Computed values

With r2SCAN meta-GGA, we obtain for Ta5Mo4 in I4/mmm a density of states at the Fermi level with spin-orbit coupling of 0.64 per eV per atom. With HSE06 hybrid DFT, we obtain for triclinic C<sub>7</sub>H<sub>7</sub>N<sub>2</sub>O<sub>8</sub>Pr in P-1, No. 2 (remark: 4f levels left out) a calculated minimum direct band gap of 4.46 eV. Calculations on VCo5Ir6 in Immm with r2SCAN meta-GGA yield a magnitude of the V spin magnetic moment with spin-orbit coupling of 0.28 μ_B and a magnitude of the Ir spin magnetic moment with spin-orbit coupling of 0.13 μ_B. With TPSS, we obtain for cubic AlRh<sub>7</sub> in Fm-3m, No. 225 (-1.5% biaxial strain in the (001) plane) a density of electronic states g(E) within roughly 0.2 eV on either side of the Fermi level of 0.969 states/eV per atom. Calculations on hexagonal Ca<sub>3</sub>As<sub>2</sub>P in P-62m, No. 189 (at 300 K) with r²SCAN+rVV10 yield a size of cubic forces relative to harmonic forces in per cent for classical thermal motion of 20, a Γ<sub>4ph</sub> as a percentage of Γ<sub>total</sub> for heat-carrying phonons of 5 and a coherence contribution to lattice thermal conductivity in percent of 4. Calculations on GaTeCl in Pnnm with HSE06+D3 yield a net magnetization of 0.00 μ_B/atom. Calculations on trigonal ZnCdTe<sub>2</sub> in P3m1, No. 156 with HSE06 hybrid DFT (remark: doubtful: two programs disagree under PBEsol) yield a c of 14.80 angstrom. Calculations on N in an interstitial position (N<sub>i</sub>) in amorphous Zr<sub>33.33</sub>O<sub>66.67</sub> with HSE06 hybrid DFT (remark: this method missed its lab check; a learned potential made the glass; only 2 of 6 sites gave a value) yield a standard deviation of the site distribution of vertical levels for the +1 to 0 transition, referenced to the valence band top of 0.49 eV. With r²SCAN+rVV10, we obtain for amorphous 67SiO<sub>2</sub>–24.9ZrO<sub>2</sub>–8.1B<sub>2</sub>O<sub>3</sub> (mol%) (remark: a learned potential made the glass; the cells have voids) an optical dielectric constant of 2.61 and a static relative permittivity of 6.20. Calculations on monoclinic HoPmK<sub>2</sub>Te<sub>4</sub> in P2/m, No. 10 with r²SCAN+rVV10 shifted to the HSE06 gap (remark: 4f levels left out) yield a calculated excess of the optical onset over the energy gap of 0.85 eV, a direct-transition absorption onset at α = 10 × 10⁴ cm⁻¹ of 2.84 eV, an absorption coefficient at 589 nm from direct transitions of 0.094 per μm and a theoretical maximum power conversion efficiency of a 0.5 μm thick solar cell from direct absorption of 8.5 %. With Tersoff (force field), we obtain for orthorhombic GeSi<sub>2</sub> in Imma, No. 74 (+1% uniaxial strain along [010]) a V/N of 21.0 Å³ per atom. Calculations on rhombohedral Al<sub>3</sub>In<sub>2</sub>As<sub>3</sub>P<sub>2</sub> in R3m, No. 160 (+1% biaxial strain in the (0001) plane, other dimensions held) with DFT (PBEsol) yield a strain energy per atom of 2.492 meV per atom and a mean in-plane stress σ<sub>∥</sub> (positive = tensile) of 1.641 GPa. Calculations on monoclinic FeAg<sub>3</sub>Cl<sub>2</sub>F<sub>6</sub> in C2/m, No. 12 with r²SCAN+U yield a V/N of 16.1 Å³ per atom. Calculations on tetragonal MoO in I4/mmm, No. 139 with r2SCAN meta-GGA yield a maximum atomic magnetic moment μ<sub>max</sub> of 0.53 μ_B, a μ_0M_s of 0.00 T and an energy of the lowest non-ferromagnetic order relative to the ferromagnetic state of -36 meV per magnetic atom. Calculations on neutral Te on the Se site (TeSe) (next to 6 Pb) in rhombohedral SnPb<sub>3</sub>Se<sub>2</sub>Te<sub>2</sub> in R3m, No. 160 (32-atom cell) with MGGAC yield a calculated largest E<sub>g</sub> near the Fermi energy of 0.760 eV and a calculated E<sub>LUMO</sub> − E<sub>HOMO</sub> of 0.760 eV. Calculations on Dy2NiAs2 in P63/mmc with r2SCAN meta-GGA yield a V/N of 20.4 Å³ per atom.